Crystal; Space group; Method; Im(ñ) of the film at 532 nm; Real part of the film's complex refractive index at 532 nm
Al1 In3 N4; Cm, monoclinic; r2SCAN with the gap of HSE06, with independent particles; 0.34; 2.53